{"formula": "TiW", "sg": "C2/m", "xc": "r²SCAN", "unit-cell volume (8 atoms) [Å³]": 131.1, "volume per atom [Å³]": 16.39}
{"formula": "orthorhombic InS", "xc": "vdW-DF3-opt2", "unit cell volume (8 atoms) [Å³]": 188.5}
{"formula": "Zn₂Ba₄As₃P", "sg": "Cm", "xc": "r²SCAN", "unit cell volume [Å³]": 604.5, "number of formula units Z": 2, "volume per atom [Å³]": 30.23}
{"formula": "Mg₂ScCu intermetallic", "sg": "I4/mmm", "xc": "r²SCAN+SOC", "volume of the conventional unit cell [Å³]": 312.4, "number of formula units Z": 4, "volume per atom [Å³]": 19.53}
{"formula": "Mg₂CuScS₄ (magnesium copper scandium sulfide)", "sg": "I-42m", "xc": "r²SCAN", "cell volume V [Å³]": 348.7, "number of atoms in the cell": 16, "volume per atom [Å³]": 21.79}
{"formula": "In₅BAs₄Sb₂", "sg": "P3m1", "xc": "DFT-LDA", "volume of the conventional unit cell [Å³]": 327.6, "number of formula units Z": 1, "volume per atom [Å³]": 27.30}
{"formula": "Hf2CoP2", "sg": "P63/mmc", "xc": "GGA-PBE", "volume of the conventional unit cell [Å³]": 156.1, "number of atoms in the cell": 10, "volume per atom [Å³]": 15.61}
{"formula": "In₆MoO₁₂ (indium molybdenum oxide)", "sg": "R3", "xc": "r²SCAN", "unit-cell volume (hexagonal axes) [Å³]": 734.2, "number of formula units Z": 3}
{"formula": "GeAs₄S₇", "sg": "P-3m1", "xc": "rev-vdW-DF2", "unit cell volume [Å³]": 243.3, "number of formula units Z": 1, "volume per atom [Å³]": 20.27}
{"formula": "CaAu₂AgZn₂ intermetallic", "sg": "P-3m1", "xc": "GGA-PBEsol", "unit-cell volume [Å³]": 110.8, "number of atoms in the cell": 6}
{"formula": "Ca4MgPd3", "sg": "I4/mcm", "xc": "r²SCAN", "conventional cell volume (32 atoms) [Å³]": 747.8}
{"formula": "Ca₂GeO₄", "sg": "P2₁/c", "xc": "GGA-PBEsol", "cell volume V [Å³]": 395.6, "number of atoms in the cell": 28, "volume per atom [Å³]": 14.13}
{"formula": "NaLiMoF₆ (sodium lithium molybdenum fluoride)", "sg": "C2/c", "xc": "r²SCAN+U", "volume of the unit cell [Å³]": 460.4, "number of formula units Z": 4}
{"formula": "CsCaLaI₆ (cesium calcium lanthanum iodide)", "sg": "P312", "xc": "r²SCAN+SOC", "cell volume [Å³]": 488.6, "number of atoms in the cell": 9, "volume per atom [Å³]": 54.29}
{"formula": "tetragonal InAgSe₂", "xc": "r²SCAN", "volume of the unit cell (16 atoms) [Å³]": 449.3, "volume per atom [Å³]": 28.08}
{"formula": "MgZrAu intermetallic", "sg": "P-62m", "xc": "MS0", "remark": "doubtful: it relaxed to a cell whose proportions differ from the given one's by over 8%", "conventional cell volume (9 atoms) [Å³]": 176.8}
{"formula": "FeF₃ (iron fluoride)", "sg": "P6₃/mmc", "xc": "r²SCAN+U", "cell volume (Z = 4) [Å³]": 259.7}
{"formula": "Eu₃GeO₅", "sg": "Cmc2₁", "xc": "r²SCAN", "cell volume V (36 atoms) [Å³]": 536.4, "volume per atom [Å³]": 14.90}
{"formula": "Ca8Sn15SiO40", "sg": "Cm", "xc": "HSE", "unit-cell volume [Å³]": 1788, "number of formula units Z": 2}
{"formula": "LuNi4Ga", "sg": "F-43m", "xc": "r²SCAN+rVV10", "cell volume [Å³]": 309.8, "number of formula units Z": 4}
{"formula": "BiSn₃In₂Au₄Sb₂", "sg": "I-42m", "xc": "GGA-PBEsol", "volume of the unit cell [Å³]": 603.8, "number of atoms in the cell": 24, "volume per atom [Å³]": 25.16}
{"formula": "InAgSiS₄", "sg": "I-4", "xc": "GGA-PBEsol", "conventional cell volume (14 atoms) [Å³]": 305.3, "volume per atom [Å³]": 21.80}
{"formula": "Ta₂WMoP₄ (tantalum tungsten molybdenum phosphide)", "sg": "P3m1", "xc": "GGA-PBEsol", "volume of the conventional unit cell [Å³]": 118.2, "number of atoms in the cell": 8}
{"formula": "In₆PtGe₂O₉", "sg": "Fm-3m", "xc": "GGA-PBE", "cell volume V (Z = 4) [Å³]": 1074, "volume per atom [Å³]": 14.91}
{"formula": "TmLuO₃ (thulium lutetium oxide)", "sg": "R32", "xc": "r²SCAN", "volume of the conventional unit cell (hexagonal axes, 30 atoms) [Å³]": 411.6}
{"formula": "Na₂CdPb intermetallic", "sg": "F-43m", "xc": "r²SCAN+rVV10", "unit cell volume [Å³]": 394.9, "number of atoms in the cell": 16}
{"formula": "NdTe (neodymium telluride)", "sg": "Fm-3m", "xc": "r²SCAN+rVV10", "unit-cell volume [Å³]": 253.4, "number of formula units Z": 4, "volume per atom [Å³]": 31.67}
{"formula": "MgCd₂ZnTe₄ (magnesium cadmium zinc telluride)", "sg": "Cm", "xc": "GGA-PBEsol", "cell volume [Å³]": 517.4, "number of formula units Z": 2}
{"formula": "ZrTiS₆ (zirconium titanium sulfide)", "sg": "Pm", "xc": "GFN1-xTB (tight binding)", "remark": "doubtful: it relaxed to a cell whose proportions differ from the given one's by over 8%", "unit cell volume (8 atoms) [Å³]": 139.6}
{"formula": "HfGeN₂O", "sg": "I4mm", "xc": "PET-OMat-S (machine-learned potential)", "unit cell volume (Z = 2) [Å³]": 154.7}
{"formula": "GaInSeTe", "sg": "P4₂/mcm", "xc": "GGA-PBE", "unit-cell volume [Å³]": 461.7, "number of formula units Z": 4}
{"formula": "Pt₂AuIn₄ intermetallic", "sg": "R-3m", "xc": "r²SCAN", "unit cell volume (hexagonal axes) [Å³]": 456.3, "number of atoms in the cell": 21}